Ca5Cu2Cd (space group I4/mcm), neutral Cu vacancy (V_Cu), 32-atom supercell, referenced to the pure elements by hybrid DFT (HSE06) (remark: doubtful: it includes the strain energy of another functional's geometry) -> ΔE_f 0.62 eV
Sc4IrNiCu2 (space group R-3m), neutral Ir vacancy (V_Ir), 32-atom supercell, referenced to the pure elements by hybrid DFT (HSE06) (remark: doubtful: it includes the strain energy of another functional's geometry) -> ΔE_f 3.17 eV
La4IrSe2S (space group P2/m), neutral S-on-Se antisite (S_Se) (site 2 of 2), 32-atom supercell, referenced to the pure elements by DFT (r2SCAN) -> ΔE_f -0.16 eV
Sr10As2Se7 (space group C2/m), neutral Se vacancy (V_Se), Se-rich growth conditions by DFT (r2SCAN) -> ΔE_f 5.07 eV
Ca2Zn6Si3 (space group P31m), neutral Ca vacancy (V_Ca), 33-atom supercell, referenced to the pure elements by DFT (r2SCAN) -> ΔE_f 2.98 eV
Sn3Ge7Si2 (space group C2), neutral Ge-on-Si antisite (Ge_Si), 36-atom supercell, referenced to the pure elements by DFT (PBEsol) -> ΔE_f -0.11 eV
ordered Mg0.5Zn0.5HfRh2 (space group R-3m), neutral Rh-on-Zn antisite (Rh_Zn), 32-atom supercell, referenced to the pure elements by MACE-MPA-0 (machine-learned potential) -> ΔE_f 1.19 eV
CaAu5 (space group F-43m), neutral Ca vacancy, Ca-rich by DFT (r2SCAN) -> ΔE_f 3.40 eV
B3 zinc(II) oxide, neutral Zn vacancy (V_Zn), Zn-rich growth conditions by DFT (r2SCAN) -> ΔE_f 6.13 eV
CaYPt2 (space group P4/mmm), neutral Pt vacancy (V_Pt), 32-atom supercell, referenced to the pure elements by hybrid DFT (HSE06) (remark: doubtful: it includes the strain energy of another functional's geometry) -> ΔE_f 1.92 eV
Cs2NbCl4I2 (space group I4/mmm), neutral Nb vacancy (V_Nb), 36-atom supercell, referenced to the pure elements by r2SCAN+SOC (remark: doubtful: it includes the strain energy of another functional's geometry) -> ΔE_f 5.26 eV
Ti2NbSn (space group Ama2), neutral Sn-on-Ti antisite (site 2 of 2), 32-atom cell, from the pure elements by hybrid DFT (HSE06) (remark: doubtful: it includes the strain energy of another functional's geometry) -> ΔE_f 0.29 eV
CaSc2Cu9 (space group C2/m), neutral Cu-on-Sc antisite, 36-atom cell, from the pure elements by DFT (PBEsol) -> ΔE_f 0.81 eV
GeSi7 (space group P-43m), neutral Si vacancy, site 4e at 0.25 0.25 0.25, Si-rich by DFT (r2SCAN) -> ΔE_f 3.84 eV
Ga4Sb3As (space group P-43m), neutral Ga vacancy, Ga-rich by r2SCAN+rVV10 -> ΔE_f 2.11 eV
Ta3Mo2 (space group R-3m), neutral Mo vacancy (V_Mo), 35-atom supercell, Ta-rich conditions by DFT (r2SCAN) -> ΔE_f 3.11 eV
CaRuIrSi2 (space group I-4m2), neutral Si-on-Ru antisite (Si_Ru), 25-atom supercell, referenced to the pure elements by DFT (PBEsol) -> ΔE_f 1.73 eV
ordered Sn0.25Ge0.75 (space group R-3m), neutral Ge-on-Sn antisite (Ge_Sn), 32-atom supercell, Ge-rich conditions by DFT (r2SCAN) -> ΔE_f 0.15 eV
n = 2 Ruddlesden–Popper Sr3Ti2O7, neutral O vacancy (V_O), O-rich growth conditions by DFT (r2SCAN) -> ΔE_f 4.51 eV
RuPdGa2 (space group Fm-3m), neutral Pd-on-Ga antisite, 32-atom cell, from the pure elements by PET-OMat-S (machine-learned potential) -> ΔE_f 0.45 eV
FeCoSn4 (space group I422), neutral Sn vacancy, 24-atom cell, from the pure elements by DFT (PBEsol) -> ΔE_f 1.59 eV
InAl5As6 (space group C2), neutral As vacancy (V_As) (next to 4 Al), 48-atom supercell, referenced to the pure elements by hybrid DFT (HSE06) -> ΔE_f 4.59 eV
Bi3SbSe6 (space group P21/m), neutral Se vacancy (V_Se), Se-rich growth conditions by r2SCAN+D4 -> ΔE_f 1.59 eV
MgPb2Sn2Se5 (space group Imm2), neutral Se-on-Pb antisite (site 2 of 2), 30-atom cell, from the pure elements by DFT (PBEsol) -> ΔE_f 1.96 eV
danburite (CaSi2B2O8), neutral B vacancy (V_B), B-rich growth conditions by DFT (r2SCAN) -> ΔE_f 11.07 eV
In2SnBr2I2 (space group P-1), neutral Sn-on-In antisite (Sn_In), 35-atom supercell, referenced to the pure elements by DFT (LDA) (remark: doubtful: it includes the strain energy of another functional's geometry) -> ΔE_f 1.22 eV
TiTaPt2Al4 (space group Pmm2), neutral Al vacancy (V_Al) (site 2 of 4), 32-atom supercell, referenced to the pure elements by PET-OMat-S (machine-learned potential) -> ΔE_f 2.24 eV
Mg3Cu8In (space group Cm), neutral Cu vacancy (V_Cu) (site 6 of 6), 36-atom supercell, referenced to the pure elements by hybrid DFT (HSE06) (remark: doubtful: it includes the strain energy of another functional's geometry) -> ΔE_f 0.86 eV
PbCd5Se6 (space group R3), neutral Cd vacancy (site 2 of 3), 24-atom cell, from the pure elements by DFT (r2SCAN) -> ΔE_f 2.26 eV
ordered PbS0.5Se0.5 (space group Pm), neutral S vacancy (V_S) (site 2 of 3), 24-atom supercell, referenced to the pure elements by hybrid DFT (HSE06) (remark: doubtful: it includes the strain energy of another functional's geometry) -> ΔE_f 2.37 eV
Zr2TaS6, neutral S vacancy (V_S) (next to 2 Ta and 1 Zr) in a sheet, 27-atom supercell, referenced to the pure elements by DFT (r2SCAN) -> ΔE_f 2.63 eV
TiTa3O6 (space group R-3), neutral native Ta interstitial (Ta_i), 40-atom supercell, referenced to the pure elements by r2SCAN+D3(BJ) -> ΔE_f 3.40 eV